DFT results

orthorhombic In4I3Cl (space group Cmmm) by r2SCAN+rVV10 shifted to the HSE06 gap → calculated onset above band gap 0.37 eV, onset of direct absorption at 10 per μm 2.55 eV, direct absorption at 589 nm 4.2 per μm, efficiency of an ideal solar cell 0.5 μm thick by direct absorption 22.8 %
AsS5Cl (space group P1) by r2SCAN+rVV10 → volume 26 Å³/atom
CsH3F4 (space group R-3c) by DFT-r2SCAN → formation energy -2.1 eV/atom
orthorhombic La3Ru (space group Pnma) by DFT-r2SCAN → superconducting temperature at other mu star (0.10) 6.8 K, superconducting temperature at other mu star (0.16) 4.9 K